Simulation summary

compound; space group; case; functional; result
LaCo3P2; Pmmn; -; DFT-r2SCAN; "La 5d PDOS at E_F (states/eV/La atom) 0.49; La 4f PDOS at E_F (states/eV/La atom) 0.088; Co 3d PDOS at E_F (states/eV/Co atom) 0.65; P 3p PDOS at E_F (states/eV/P atom) 0.23"
ScZr3N4; Cmmm; -; rVV10; D(E) averaged from about 0.2 eV below to about 0.2 eV above E_F 0.309 states/eV per atom
Mo₅OsGaSi; P4mm; -; DFT-PBEsol; "rigidity modulus 115 GPa; Young modulus 300 GPa"
Fe₃Pd₃Pt₂; Pmmm; lattice fixed to that of Fe₃Pd₃Ni₂; DFT-PBEsol; "D(E) averaged from about 0.2 eV below to about 0.2 eV above E_F 0.782 states/eV per atom; spin polarisation in the vicinity of the Fermi level -36.96 %; maximum local spin moment 3.023 μ_B; MAE per atom (> 0 for easy axis) 0.524 meV atom⁻¹; MAE density (easy axis if positive) 6.719 MJ/m³; orbital magnetic moment μ_L of the most magnetic species 0.069 μ_B"